Computed values

MgInGa2 (Pmmn)
functional: r2SCAN meta-GGA
absolute value of eQV_zz/h at the indium nucleus: 24.6 MHz
position of the highest-frequency peak in the indium NQR spectrum: 3.86 MHz

RbNa2Au3As2 (R-3m)
functional: r²SCAN+rVV10
absolute value of eQV_zz/h at the sodium nucleus: 0.306 MHz
position of the highest-frequency peak in the sodium NQR spectrum: 0.153 MHz
principal EFG component Vzz at the As site: 2.37 ×10²¹ V/m²
asymmetry parameter η of the As EFG tensor: 0.00
absolute value of eQV_zz/h at the arsenic nucleus: 17.8 MHz
position of the highest-frequency peak in the arsenic NQR spectrum: 8.91 MHz

V6AuGe (Pm-3)
functional: r2SCAN meta-GGA
absolute value of eQV_zz/h at the germanium nucleus: 6.64 MHz
position of the highest-frequency peak in the germanium NQR spectrum: 1.11 MHz

Ba3MgGe2 (Ibam)
functional: r2SCAN meta-GGA
absolute value of eQV_zz/h at the germanium nucleus: 29.9 MHz
position of the highest-frequency peak in the germanium NQR spectrum: 4.77 MHz

NH4MgPO4·6H2O (Pmn21)
functional: r²SCAN+rVV10
absolute value of eQV_zz/h at the magnesium nucleus: 3.77 MHz
position of the highest-frequency peak in the magnesium NQR spectrum: 1.09 MHz
principal EFG component Vzz at the P site: 0.25 ×10²¹ V/m²
asymmetry parameter η of the P EFG tensor: 0.19

GaCrCl2F (P4/mmm)
functional: r²SCAN+U
absolute value of eQV_zz/h at the chromium nucleus: 22.1 MHz
position of the highest-frequency peak in the chromium NQR spectrum: 11.1 MHz
principal EFG component Vzz at the Cl site: 6.35 ×10²¹ V/m²
asymmetry parameter η of the Cl EFG tensor: 0.64
absolute value of eQV_zz/h at the chlorine nucleus: 12.5 MHz
position of the highest-frequency peak in the chlorine NQR spectrum: 6.69 MHz

albite (NaAlSi3O8)
functional: r2SCAN meta-GGA
absolute value of eQV_zz/h at the aluminum nucleus: 2.86 MHz
position of the highest-frequency peak in the aluminum NQR spectrum: 0.784 MHz

Ba2Cu2Zn3 (C2/m)
functional: r2SCAN meta-GGA
absolute value of eQV_zz/h at the copper nucleus: 25.7 MHz
position of the highest-frequency peak in the copper NQR spectrum: 13.1 MHz

Ca3LaRhO6 (R-3c)
functional: r2SCAN meta-GGA
absolute value of eQV_zz/h at the lanthanum nucleus: 182 MHz
position of the highest-frequency peak in the lanthanum NQR spectrum: 39.0 MHz
principal EFG component Vzz at the Rh site: 3.74 ×10²¹ V/m²
asymmetry parameter η of the Rh EFG tensor: 0.00
principal EFG component Vzz at the O site: 8.47 ×10²¹ V/m²
asymmetry parameter η of the O EFG tensor: 0.32

RbLiCu2(SO4)2(OH)·H2O (Cm)
functional: r²SCAN+U
absolute value of eQV_zz/h at the lithium nucleus: 0.149 MHz
position of the highest-frequency peak in the lithium NQR spectrum: 0.082 MHz
principal EFG component Vzz at the Cu site: -5.96 ×10²¹ V/m²
asymmetry parameter η of the Cu EFG tensor: 0.68
absolute value of eQV_zz/h at the copper nucleus: 31.7 MHz
position of the highest-frequency peak in the copper NQR spectrum: 17.0 MHz

ScMg2Rh2 (Cmmm)
functional: r2SCAN meta-GGA
absolute value of eQV_zz/h at the magnesium nucleus: 4.31 MHz
position of the highest-frequency peak in the magnesium NQR spectrum: 1.23 MHz
principal EFG component Vzz at the Rh site: 4.96 ×10²¹ V/m²
asymmetry parameter η of the Rh EFG tensor: 0.31

BaCu2Ge3O9·H2O (Cmcm)
functional: r²SCAN+U
absolute value of eQV_zz/h at the copper nucleus: 67.4 MHz
position of the highest-frequency peak in the copper NQR spectrum: 33.8 MHz
principal EFG component Vzz at the H site: 3.27 ×10²¹ V/m²
asymmetry parameter η of the H EFG tensor: 0.10
absolute value of eQV_zz/h at the hydrogen nucleus: 0.226 MHz
position of the highest-frequency peak in the hydrogen NQR spectrum: 0.175 MHz